Calculated properties

At the r2SCAN level, melilite-type Ho<sub>2</sub>Be<sub>2</sub>SiO<sub>7</sub> shows a low-frequency dielectric constant of 10.7. At the r²SCAN and r²SCAN+rVV10 level, the indium telluride InTe (space group P-6m2, #187) shows a low-frequency dielectric constant of 10.7. At the r²SCAN+U and HSE06 level, the potassium titanium fluoride K<sub>2</sub>TiF<sub>5</sub> (space group Pnma, #62) shows a low-frequency dielectric constant of 7.6. According to RPBE, CdI2-type CoBr<sub>2</sub> has a low-frequency dielectric constant of 6.8. According to PBEsol, Ca<sub>2</sub>BN<sub>2</sub>H (space group R-3m, #166) has a low-frequency dielectric constant of 10.2. According to r2SCAN, the barium calcium selenide BaCa<sub>3</sub>Se<sub>4</sub> (space group P4/mmm, #123) (at 8 gigapascals) has a low-frequency dielectric constant of 11.5. At the r2SCAN level, the sodium niobium sulfide NaNbS<sub>2</sub> (space group P6<sub>3</sub>/mmc, #194) shows a low-frequency dielectric constant of 12.1. According to PBEsol+U, CuBOSe (space group Cc) (at 6 GPa) has a low-frequency dielectric constant of 12.5. According to r²SCAN+U and HSE06, BiCr<sub>3</sub>(BO<sub>3</sub>)<sub>4</sub> (space group R32, #155) has a low-frequency dielectric constant of 11.8. At the r2SCAN level, PrBO3 (space group Pnma) shows a low-frequency dielectric constant of 13.0. At the r²SCAN and r²SCAN+rVV10 level, CdC<sub>2</sub>O<sub>2</sub>N<sub>2</sub>H<sub>6</sub>I<sub>2</sub> (space group P-1, #2) shows a low-frequency dielectric constant of 6.1. At the r2SCAN level, 2H-LiNbS<sub>2</sub> (space group P6<sub>3</sub>/mmc, #194) shows a low-frequency dielectric constant of 14.6. At the r2SCAN level, the barium niobium nitride Ba<sub>2</sub>NbN<sub>3</sub> (space group C2/c, #15) shows a low-frequency dielectric constant of 19.1. According to r2SCAN, Rb<sub>3</sub>(CO<sub>3</sub>)F (space group R-3c, #167) has a low-frequency dielectric constant of 6.8. According to PBEsol, scheelite-type HfSiO<sub>4</sub> (space group I4<sub>1</sub>/a, #88) ((110) biaxial strain, ε = -1.2%) has a low-frequency dielectric constant of 14.7. In experiments on unstrained HfSiO4 (amorphous), the static permittivity is 11. According to r²SCAN, with HSE06's ε∞, Na<sub>6</sub>Cu<sub>3</sub>ZrTi<sub>2</sub>O<sub>12</sub> (space group C2/m, #12) has a low-frequency dielectric constant of 36.2.